Simulation summary

crystal & symmetry & theory & result \\
\hline
platinum nickel germanide PtNi$_{3}$Ge$_{4}$ & Pm & MACE-MPA-0 (machine-learned potential) & unit cell volume 116.6 Å³; number of atoms in the cell 8; volume per atom 14.58 Å³ \\
CsRbHgF6 & P3m1 & DFT (LDA) & unit cell volume 145.0 Å³; number of atoms in the cell 9 \\
lithium neodymium tin oxide LiNdSn$_{2}$O$_{6}$ & Pmc2$_{1}$ & DFT (r2SCAN) & unit cell volume (20 atoms) 246.6 Å³; volume per atom 12.33 Å³ \\
aluminum arsenide AlAs & - & RPBE & unit cell volume 192.9 Å³; number of atoms in the cell 8; volume per atom 24.12 Å³ \\
Se$_{2}$Te & P4$_{1}$2$_{1}$2 & OFR2 & unit cell volume (12 atoms) 359.9 Å³; volume per atom 29.99 Å³ \\
Pd-Pt-Au compound PdPt$_{2}$Au & Pmma & DFT (r2SCAN) & unit cell volume 1258 Å³; number of formula units Z 20 \\
manganese nickel gold antimonide Mn$_{2}$NiAuSb$_{2}$ & R3m & PET-OMat-S (machine-learned potential) & unit cell volume (hexagonal axes) 355.5 Å³; number of formula units Z 3 \\
CCaHf$_{4}$N$_{4}$ & R$\bar{3}$m & DFT (PBEsol) & unit cell volume (hexagonal axes) 362.7 Å³; number of atoms in the cell 30 \\
rubidium thallium tin oxide Rb$_{3}$TlSn$_{4}$O$_{6}$ & R3 & DFT (r2SCAN) & unit cell volume (hexagonal axes, Z = 3) 970.2 Å³; volume per atom 23.10 Å³ \\
Pd2Pt3Ga2 & C2/m & DFT (r2SCAN) & unit cell volume (Z = 2) 212.9 Å³; volume per atom 15.21 Å³ \\
CsRbAgCl7 & I-4m2 & r2SCAN+D4 & unit cell volume 599.4 Å³; number of atoms in the cell 20; volume per atom 29.97 Å³ \\
In3AlN4 & Cm & DFT (r2SCAN) & unit cell volume 227.2 Å³; number of atoms in the cell 16 \\